When NaNb3O8 in Ibam is calculated with r²SCAN, the elastic modulus c11 is 254 GPa, the elastic modulus c12 is 131 GPa, the elastic modulus c13 is 125 GPa, the elastic modulus c22 is 315 GPa, the elastic modulus c23 is 169 GPa and the elastic modulus c33 is 294 GPa.
We ran r²SCAN on AlInCu2Se4 in I-4 (remark: signs depend on the cell's orientation) and found that its piezoelectric strain constant d14 is -2.8 pC/N, its piezoelectric strain constant d15 is 0.5 pC/N, its piezoelectric strain constant d31 is -0.2 pC/N and its piezoelectric strain constant d36 is -3.6 pC/N.
We ran r2SCAN+U on Sr4NiRh3O12 in Im-3m and found that its perceptual lightness L* is 69, its a* coordinate in CIELAB color space is -10, its b* is 17 and its chroma (C*ab) is 20.
When Cu2WS4 on MoSi2N4 is calculated with r2SCAN+rVV10, the binding energy between the layers is 15.54 meV/Å², the interlayer distance d is 3.225 angstrom and the interface dipole Δ is 0.08 eV.
We ran r2SCAN+U+rVV10 on VTlI4 in P-1 and found that its intralayer hole effective mass is 0.59 m₀, its DOS effective mass m*_DOS (holes) is 1.0 m₀, its valence band effective density of states Nv at 300 K is 2.6e+19 per cm³, its splitting between the top valence band and the next same-spin band is 0.28 eV and its absolute VBM↑–VBM↓ separation is 0.06 eV.
We ran r²SCAN on InZn2AgTe4 in I-42m and found that its minimum site-exchange energy of two unlike atoms is 0.17 eV.
We ran r²SCAN on a neutral Ge vacancy in BaAlGe in P-6m2 (Ge-rich) (remark: ends as Al on Ge's site beside a vacancy of Al) and found that its formation enthalpy is 2.19 eV.
We ran GGA-PBEsol on Ru2MoNb3 in Cmmm and found that its lowest optical phonon frequency at Γ (imaginary shown as negative) is 119.7 cm-1, its electron-phonon coupling constant λ is 0.694 and its electron mean free path at 300 K is 5.451 nm.
We ran r2SCAN+rVV10 on Al2AuAgTe4 in I-4 and found that its minimum aluminum–tellurium bond distance d_min is 2.63 angstrom, its minimum gold–tellurium bond distance d_min is 2.74 angstrom and its minimum silver–tellurium bond distance d_min is 2.76 angstrom.
When VNi3Te2S2 in Cmm2 is calculated with r²SCAN, the DOS at the Fermi level (SOC included) is 0.68 per eV per atom.
We ran r²SCAN on Sc2ZrCuO in P4/mmm and found that its minimum scandium–oxygen bond distance d_min is 2.15 angstrom, its minimum zirconium–oxygen bond distance d_min is 2.21 angstrom and its minimum zirconium–copper bond distance d_min is 3.04 angstrom.
We ran r²SCAN on PbNa2Sb2 in Ibam and found that its lowest optical phonon frequency at Γ (imaginary shown as negative) is -32.70 cm-1.